wurtzite beryllium oxide (P63mc), V_O by HSE06 (remark: shallow levels aren't counted) → highest stable charge state 2 e
aluminum nitride, B_Al–Be_Al by HSE06 (remark: the host may rearrange around B_Al–Be_Al(+1); shallow levels aren't counted) → highest stable charge state 1 e